| Crystal | Theory | Remark | Result |
|---|---|---|---|
| amorphous C51Si40N9 at 2.881 g/cm³ | r2SCAN+rVV10 | a learned potential made the glass | harmonic specific heat at 100 K 0.150 J g⁻¹ K⁻¹; harmonic specific heat at 150 K 0.313 J g⁻¹ K⁻¹; harmonic specific heat at 200 K 0.472 J g⁻¹ K⁻¹; harmonic specific heat at 250 K 0.613 J g⁻¹ K⁻¹; harmonic specific heat at room temperature 0.733 J g⁻¹ K⁻¹; harmonic specific heat at 400 K 0.910 J g⁻¹ K⁻¹ |
| amorphous As44Sb17Si9Se30 | r2SCAN+rVV10 | a learned potential made the glass | harmonic specific heat at 100 K 0.210 J g⁻¹ K⁻¹; harmonic specific heat at 150 K 0.252 J g⁻¹ K⁻¹; harmonic specific heat at 200 K 0.274 J g⁻¹ K⁻¹; harmonic specific heat at 250 K 0.286 J g⁻¹ K⁻¹; harmonic specific heat at room temperature 0.293 J g⁻¹ K⁻¹; harmonic specific heat at 400 K 0.301 J g⁻¹ K⁻¹ |
| silicon magnesium oxide glass (Mg/(Si+Mg) = 0.25) | r2SCAN+rVV10 | a learned potential made the glass | harmonic specific heat at 100 K 0.272 J g⁻¹ K⁻¹; harmonic specific heat at 150 K 0.433 J g⁻¹ K⁻¹; harmonic specific heat at 200 K 0.567 J g⁻¹ K⁻¹; harmonic specific heat at 250 K 0.677 J g⁻¹ K⁻¹; harmonic specific heat at room temperature 0.768 J g⁻¹ K⁻¹; harmonic specific heat at 400 K 0.903 J g⁻¹ K⁻¹ |
| amorphous Si62Sr38 oxynitride with 37% N | r2SCAN+rVV10 | a learned potential made the glass | harmonic specific heat at 100 K 0.223 J g⁻¹ K⁻¹; harmonic specific heat at 150 K 0.329 J g⁻¹ K⁻¹; harmonic specific heat at 200 K 0.416 J g⁻¹ K⁻¹; harmonic specific heat at 250 K 0.487 J g⁻¹ K⁻¹; harmonic specific heat at room temperature 0.544 J g⁻¹ K⁻¹; harmonic specific heat at 400 K 0.628 J g⁻¹ K⁻¹ |
| SiZrON glass (34.5 at.% Si, 6.6 at.% Zr, 12.4 at.% O and 46.5 at.% N) | r2SCAN+rVV10 | a learned potential made the glass | harmonic specific heat at 500 K 0.812 J g⁻¹ K⁻¹; harmonic specific heat at 600 K 0.867 J g⁻¹ K⁻¹ |
| non-crystalline Fe-B-C (15 at.% B and 6 at.% C, balance Fe) | DFT (r2SCAN) | a learned potential made the glass | harmonic specific heat at 100 K 0.227 J g⁻¹ K⁻¹; harmonic specific heat at 150 K 0.331 J g⁻¹ K⁻¹; harmonic specific heat at 200 K 0.394 J g⁻¹ K⁻¹; harmonic specific heat at 250 K 0.434 J g⁻¹ K⁻¹; harmonic specific heat at room temperature 0.460 J g⁻¹ K⁻¹; harmonic specific heat at 400 K 0.490 J g⁻¹ K⁻¹ |
| amorphous In36Zn36Sn28 oxide | r2SCAN+rVV10 | a learned potential made the glass | harmonic specific heat at 500 K 0.459 J g⁻¹ K⁻¹; harmonic specific heat at 600 K 0.472 J g⁻¹ K⁻¹ |
| aluminum magnesium silicon oxide glass (Mg/(Al+Mg+Si) = 0.22, Si/(Al+Mg+Si) = 0.1) | r2SCAN+rVV10 | a learned potential made the glass | harmonic specific heat at 100 K 0.238 J g⁻¹ K⁻¹; harmonic specific heat at 150 K 0.417 J g⁻¹ K⁻¹; harmonic specific heat at 200 K 0.573 J g⁻¹ K⁻¹; harmonic specific heat at 250 K 0.700 J g⁻¹ K⁻¹; harmonic specific heat at room temperature 0.800 J g⁻¹ K⁻¹; harmonic specific heat at 400 K 0.939 J g⁻¹ K⁻¹ |
| amorphous Si oxynitride with 69% N | r2SCAN+rVV10 | a learned potential made the glass | harmonic specific heat at 500 K 0.958 J g⁻¹ K⁻¹; harmonic specific heat at 600 K 1.03 J g⁻¹ K⁻¹ |
| amorphous Al82Hf18 oxynitride with 48% N | r2SCAN+rVV10 | a learned potential made the glass | harmonic specific heat at 500 K 0.650 J g⁻¹ K⁻¹; harmonic specific heat at 600 K 0.684 J g⁻¹ K⁻¹ |
| titanium bismuth oxide glass (Bi/(Ti+Bi) = 0.32) | r2SCAN+rVV10 | a learned potential made the glass | harmonic specific heat at 500 K 0.488 J g⁻¹ K⁻¹; harmonic specific heat at 600 K 0.504 J g⁻¹ K⁻¹ |
| LaSiO glass (atomic ratio La:Si:O = 18.2:18.2:63.6) | r2SCAN+rVV10 | a learned potential made the glass | harmonic specific heat at 500 K 0.525 J g⁻¹ K⁻¹; harmonic specific heat at 600 K 0.548 J g⁻¹ K⁻¹ |
| indium aluminum zinc oxide glass (Al/(In+Al+Zn) = 0.22, Zn/(In+Al+Zn) = 0.07) | r2SCAN+rVV10 | a learned potential made the glass | harmonic specific heat at 100 K 0.174 J g⁻¹ K⁻¹; harmonic specific heat at 150 K 0.257 J g⁻¹ K⁻¹; harmonic specific heat at 200 K 0.323 J g⁻¹ K⁻¹; harmonic specific heat at 250 K 0.371 J g⁻¹ K⁻¹; harmonic specific heat at room temperature 0.407 J g⁻¹ K⁻¹; harmonic specific heat at 400 K 0.452 J g⁻¹ K⁻¹ |
| Si0.268C0.561N0.171:H glass (18 at.% H, density 2.382 g/cm³) | r2SCAN+rVV10 | a learned potential made the glass | harmonic specific heat at 100 K 0.178 J g⁻¹ K⁻¹; harmonic specific heat at 150 K 0.344 J g⁻¹ K⁻¹; harmonic specific heat at 200 K 0.510 J g⁻¹ K⁻¹; harmonic specific heat at 250 K 0.664 J g⁻¹ K⁻¹; harmonic specific heat at room temperature 0.802 J g⁻¹ K⁻¹; harmonic specific heat at 400 K 1.03 J g⁻¹ K⁻¹ |
| non-crystalline MoB (atomic ratio Mo:B = 70:30) | DFT (r2SCAN) | a learned potential made the glass | harmonic specific heat at 500 K 0.329 J g⁻¹ K⁻¹; harmonic specific heat at 600 K 0.336 J g⁻¹ K⁻¹ |
| amorphous Ta65Ga35 oxide | r2SCAN+rVV10 | a learned potential made the glass | harmonic specific heat at 500 K 0.391 J g⁻¹ K⁻¹; harmonic specific heat at 600 K 0.405 J g⁻¹ K⁻¹ |